According to r2SCAN+rVV10 shifted to the HSE06 gap, trigonal C7H10Cl3NO4 (P31, trigonal) has a refractive index at long wavelengths of 1.63, an electronic permittivity of 2.66, a refractive index at 589 nm of 1.65, a birefringence at long wavelengths of 0.036, a birefringence at 589 nm of 0.037 and a Abbe number of 57.

According to r2SCAN+U shifted to the HSE06 gap, orthorhombic Co3OF5 (Amm2, orthorhombic) has a refractive index at long wavelengths of 1.80, an electronic permittivity of 3.25, a refractive index at 589 nm of 1.91, a birefringence at long wavelengths of 0.449, a birefringence at 589 nm of 0.628 and an onset of direct absorption at 1 per μm of 2.86 eV.

According to r2SCAN+rVV10 shifted to the HSE06 gap, monoclinic Cd3(C4O4)2(OH)2 (C2/m, monoclinic) has a refractive index at long wavelengths of 1.90, an electronic permittivity of 3.61, a refractive index at 589 nm of 1.97, a birefringence at long wavelengths of 0.442, a birefringence at 589 nm of 0.509 and a Abbe number of 17.

According to r2SCAN+rVV10 shifted to the HSE06 gap, rhombohedral thallium yttrium uranium telluride Tl4Y3UTe8 (R-3m, rhombohedral) has a refractive index at long wavelengths of 2.99, an electronic permittivity of 8.92, a refractive index at 589 nm of 3.19, a birefringence at long wavelengths of 0.014, a birefringence at 589 nm of 0.151 and an onset of direct absorption at 1 per μm of 1.09 eV.

According to r2SCAN+rVV10 shifted to the HSE06 gap, Rb3Y2ScSe6 (C2/m) has a refractive index at long wavelengths of 2.29, an electronic permittivity of 5.25, a refractive index at 589 nm of 2.45, a birefringence at long wavelengths of 0.112, a birefringence at 589 nm of 0.161 and a Abbe number of 10.

At the r2SCAN shifted to the HSE06 gap level, rhombohedral potassium scandium hafnium sulfide K3Sc3HfS8 (R-3m, rhombohedral) shows a refractive index at long wavelengths of 2.29, an electronic permittivity of 5.24, a refractive index at 589 nm of 2.44, a birefringence at long wavelengths of 0.193, a birefringence at 589 nm of 0.269 and an onset of direct absorption at 1 per μm of 3.37 eV.

According to r2SCAN shifted to the HSE06 gap, tetragonal cesium rubidium osmium oxide CsRb2OsO4 (I-4m2, tetragonal) has a refractive index at long wavelengths of 1.91, an electronic permittivity of 3.64, a refractive index at 589 nm of 1.97, a birefringence at long wavelengths of 0.292, a birefringence at 589 nm of 0.343 and an onset of direct absorption at 1 per μm of 2.70 eV.

According to r2SCAN+rVV10 shifted to the HSE06 gap, triclinic C16H20Cu2MgN2O22 (P-1, triclinic) has a refractive index at long wavelengths of 1.77, an electronic permittivity of 3.14, a refractive index at 589 nm of 1.83, a birefringence at long wavelengths of 0.473, a birefringence at 589 nm of 0.546 and a Abbe number of 18.

According to r2SCAN+rVV10 shifted to the HSE06 gap, monoclinic Cs2N2Br (C2/m, monoclinic) has a refractive index at long wavelengths of 2.17, an electronic permittivity of 4.70, a birefringence at long wavelengths of 0.926, a birefringence at 589 nm of 1.527, an onset of direct absorption at 1 per μm of 1.54 eV and a computed onset above band gap of 0.35 eV.

According to r2SCAN shifted to the HSE06 gap, hexagonal Rb2Si4O9 (P63/m, hexagonal) has a refractive index at long wavelengths of 1.62, an electronic permittivity of 2.63, a refractive index at 589 nm of 1.63, a birefringence at long wavelengths of 0.020, a birefringence at 589 nm of 0.021 and a Abbe number of 86.

According to r2SCAN+rVV10 shifted to the HSE06 gap, trigonal mercury neptunium iodide HgNp2I6 (P-31m, trigonal) has a refractive index at long wavelengths of 2.06, an electronic permittivity of 4.25, a refractive index at 589 nm of 2.17, a birefringence at long wavelengths of 0.052, a birefringence at 589 nm of 0.077 and an onset of direct absorption at 1 per μm of 2.70 eV.

At the r2SCAN+rVV10 shifted to the HSE06 gap level, monoclinic calcium uranium bromide CaUBr6 (C2/c, monoclinic) shows a refractive index at long wavelengths of 1.79, an electronic permittivity of 3.22, a refractive index at 589 nm of 1.83, a birefringence at long wavelengths of 0.025, a birefringence at 589 nm of 0.028 and a Abbe number of 29.

According to r2SCAN+rVV10 shifted to the HSE06 gap, triclinic PtSeBr2 (P-1, triclinic) has a refractive index at long wavelengths of 2.95, an electronic permittivity of 8.69, a refractive index at 589 nm of 3.67, a birefringence at long wavelengths of 0.622, a birefringence at 589 nm of 1.310 and an onset of direct absorption at 1 per μm of 1.89 eV.

According to r2SCAN+rVV10 shifted to the HSE06 gap, C2H3AgN4 (C2/c) has a refractive index at long wavelengths of 1.81, an electronic permittivity of 3.29, a refractive index at 589 nm of 1.84, a birefringence at long wavelengths of 0.252, a birefringence at 589 nm of 0.265 and a Abbe number of 38.

At the r2SCAN shifted to the HSE06 gap with spin–orbit coupling level, hexagonal Yb4OCl6 (P63mc, hexagonal) shows a refractive index at long wavelengths of 1.98, an electronic permittivity of 3.93, a refractive index at 589 nm of 2.07, a birefringence at long wavelengths of 0.035, a birefringence at 589 nm of 0.047 and an onset of direct absorption at 1 per μm of 3.06 eV.

According to r2SCAN shifted to the HSE06 gap, monoclinic Ag3OsCl2F6 (C2/m, monoclinic) has a refractive index at long wavelengths of 1.90, an electronic permittivity of 3.60, a refractive index at 589 nm of 2.42, a birefringence at long wavelengths of 0.166, a birefringence at 589 nm of 0.749 and an onset of direct absorption at 1 per μm of 2.09 eV.

According to r2SCAN shifted to the HSE06 gap, Cs2Cu2HfS4 (C2/m) has a refractive index at long wavelengths of 2.51, an electronic permittivity of 6.30, a refractive index at 589 nm of 2.76, a birefringence at long wavelengths of 0.360, a birefringence at 589 nm of 0.583 and an onset of direct absorption at 1 per μm of 1.87 eV.

At the r2SCAN+rVV10 shifted to the HSE06 gap level, orthorhombic CsPH2 (Imm2, orthorhombic) shows a refractive index at long wavelengths of 1.76, an electronic permittivity of 3.11, a refractive index at 589 nm of 1.83, a birefringence at long wavelengths of 0.088, a birefringence at 589 nm of 0.130 and a Abbe number of 14.

At the r2SCAN+rVV10 shifted to the HSE06 gap level, triclinic C9H12O4 (P-1, triclinic) shows a refractive index at long wavelengths of 1.62, an electronic permittivity of 2.63, a refractive index at 589 nm of 1.64, a birefringence at long wavelengths of 0.095, a birefringence at 589 nm of 0.107 and a Abbe number of 47.

According to r2SCAN+rVV10 shifted to the HSE06 gap, tetragonal cesium europium bromide Cs2EuBr4 (I4/mmm, tetragonal) has a refractive index at long wavelengths of 1.64, an electronic permittivity of 2.70, a refractive index at 589 nm of 1.68, a birefringence at long wavelengths of 0.009, a birefringence at 589 nm of 0.019 and a Abbe number of 21.

According to r2SCAN shifted to the HSE06 gap with spin–orbit coupling, trigonal CsRbSn2Bi2 intermetallic (P3m1, trigonal) has a refractive index at long wavelengths of 4.21, an electronic permittivity of 17.7, a refractive index at 589 nm of 3.67, a birefringence at long wavelengths of 0.882, a birefringence at 589 nm of 0.822 and an onset of direct absorption at 1 per μm of 0.26 eV.

According to r2SCAN+rVV10 shifted to the HSE06 gap, Tl3Ho2TmSe6 (C2/m) has a refractive index at long wavelengths of 2.74, an electronic permittivity of 7.49, a refractive index at 589 nm of 2.98, a birefringence at long wavelengths of 0.108, a birefringence at 589 nm of 0.140 and an onset of direct absorption at 1 per μm of 2.95 eV.

At the r2SCAN+U+rVV10 shifted to the HSE06 gap level, CsCrSnCl6 (P312) shows a refractive index at long wavelengths of 1.81, an electronic permittivity of 3.27, a refractive index at 589 nm of 1.87, a birefringence at long wavelengths of 0.065, a birefringence at 589 nm of 0.079 and a Abbe number of 17.

According to r2SCAN shifted to the HSE06 gap, cubic strontium iridium fluoride SrIrF6 (Fm-3m, cubic) has a refractive index at long wavelengths of 1.45, an electronic permittivity of 2.10, a refractive index at 589 nm of 1.47, an onset of direct absorption at 1 per μm of 5.64 eV, a computed onset above band gap of 3.58 eV and an onset of direct absorption at 10 per μm of 6.11 eV.

According to r2SCAN+U shifted to the HSE06 gap, MgNiP4O12 (C2/c) has a refractive index at long wavelengths of 1.61, an electronic permittivity of 2.60, a refractive index at 589 nm of 1.62, a birefringence at long wavelengths of 0.025, a birefringence at 589 nm of 0.026 and a Abbe number of 78.

According to r2SCAN+rVV10 shifted to the HSE06 gap, moschelite (HgI) has a refractive index at long wavelengths of 2.75, an electronic permittivity of 7.56, a refractive index at 589 nm of 3.19, a birefringence at long wavelengths of 1.020, a birefringence at 589 nm of 1.631 and an onset of direct absorption at 1 per μm of 2.63 eV.

According to r2SCAN+rVV10 shifted to the HSE06 gap, monoclinic gallium rhodium selenide GaRhSe3 (P21/m, monoclinic) has a refractive index at long wavelengths of 3.29, an electronic permittivity of 10.8, a refractive index at 589 nm of 4.18, a birefringence at long wavelengths of 0.361, a birefringence at 589 nm of 0.810 and an onset of direct absorption at 1 per μm of 1.70 eV.

According to r2SCAN shifted to the HSE06 gap with spin–orbit coupling, cubic rubidium potassium iridium hydride Rb2KIrH6 (Fm-3m, cubic) has a refractive index at long wavelengths of 1.80, an electronic permittivity of 3.24, a refractive index at 589 nm of 1.84, a Abbe number of 30, an onset of direct absorption at 1 per μm of 5.12 eV and a computed onset above band gap of 1.10 eV.

At the r2SCAN shifted to the HSE06 gap level, monoclinic sodium copper gallium fluoride Na2CuGaF7 (C2/c, monoclinic) shows a refractive index at long wavelengths of 1.40, an electronic permittivity of 1.97, a refractive index at 589 nm of 1.41, a birefringence at long wavelengths of 0.025, a birefringence at 589 nm of 0.027 and a Abbe number of 76.

At the r2SCAN+rVV10 shifted to the HSE06 gap level, cubic Cs2TlSbCl6 (Fm-3m, cubic) shows a refractive index at long wavelengths of 2.07, an electronic permittivity of 4.28, a refractive index at 589 nm of 2.35, an onset of direct absorption at 1 per μm of 1.87 eV, a computed onset above band gap of 0.02 eV and an onset of direct absorption at 10 per μm of 2.75 eV.

At the r2SCAN+U shifted to the HSE06 gap level, tetragonal lithium manganese indium chloride LiMnInCl6 (P42nm, tetragonal) shows a refractive index at long wavelengths of 1.83, an electronic permittivity of 3.34, a refractive index at 589 nm of 1.87, a birefringence at long wavelengths of 0.026, a birefringence at 589 nm of 0.025 and a Abbe number of 31.

At the r2SCAN+rVV10 shifted to the HSE06 gap level, Ba4ZrSe6 (R-3c) shows a refractive index at long wavelengths of 2.50, an electronic permittivity of 6.25, a refractive index at 589 nm of 2.83, a birefringence at long wavelengths of 0.012, a birefringence at 589 nm of 0.024 and an onset of direct absorption at 1 per μm of 2.37 eV.